Calculated properties

PBEsol+DMFT predicts that Pd2AuIn (P4/mmm, #123) has an electronic heat capacity coefficient γ of 1.708 mJ/(mol K²). PBEsol+DMFT predicts that Pd3Ag2Sb (P2/m, #10) (remark: doubtful: differences from other cells or methods may come from unequal k-meshes, smearings or other settings) has an electronic heat capacity coefficient γ of 7.446 mJ/(mol K²). PBEsol+DMFT gives WCoFe6 (Fmmm) an electronic heat capacity coefficient γ of 57.200 mJ/(mol K²). PBEsol+DMFT predicts that Ti4CSb2 (I4/mmm, #139) has an electronic heat capacity coefficient γ of 21.791 mJ/(mol K²). PBEsol+DMFT gives LaRh3Ga2 (P6/mmm, #191) an electronic heat capacity coefficient γ of 8.184 mJ/(mol K²). PBEsol+DMFT gives MoPt3Zn2 (P4/mmm, #123) an electronic heat capacity coefficient γ of 7.206 mJ/(mol K²). PBEsol+DMFT predicts that V2Al3 (P4/m, #83) has an electronic heat capacity coefficient γ of 13.515 mJ/(mol K²). PBEsol+DMFT gives TaTiPt2 (P4/mmm) (on the lattice of TaTiRu2) an electronic heat capacity coefficient γ of 12.480 mJ/(mol K²).